DFT results

Compound	Space group	Method	Remark	Result
SbScY	No. 129	MACE-MPA-0 (machine-learned potential)	-	unit cell volume 155.2 Å³; number of atoms in the cell 6; volume per atom 25.86 Å³
NiSi2Tm	No. 63	DFT (r2SCAN)	-	unit cell volume 250.1 Å³; number of atoms in the cell 16
Tl2B12H12	Fm-3	DFT (r2SCAN)	-	unit cell volume 1227 Å³; number of formula units Z 4; volume per atom 11.80 Å³
BeO2Pb	No. 20	r2SCAN+rVV10	-	unit cell volume 214.9 Å³; number of atoms in the cell 16
LuSc3Ti2Co6	Cm	DFT (r2SCAN)	doubtful	unit cell volume (24 atoms) 361.2 Å³
AgGaSc	No. 187	DFT (PBEsol)	-	unit cell volume (Z = 1) 53.50 Å³; volume per atom 17.83 Å³
As2K6Pd	No. 166	r2SCAN+rVV10	-	unit cell volume (hexagonal axes) 847.8 Å³; number of formula units Z 3; volume per atom 31.40 Å³
WO(P2O7)	C2/m	r2SCAN+rVV10	-	unit cell volume (Z = 4) 533.7 Å³
NaRbS2Zn	No. 15	PET-OMat-S+D3(BJ) (machine-learned potential)	-	unit cell volume 497.6 Å³; number of formula units Z 4; volume per atom 24.88 Å³
KO2Rh	No. 166	DFT (PBE)	-	unit cell volume (hexagonal axes, Z = 3) 155.6 Å³
Cd4SnSe5	I4/mmm	HISS	-	unit cell volume 470.6 Å³; number of formula units Z 2
Ge2Sn	No. 156	SevenNet-l3i5 (machine-learned potential)	-	unit cell volume 163.3 Å³; number of atoms in the cell 6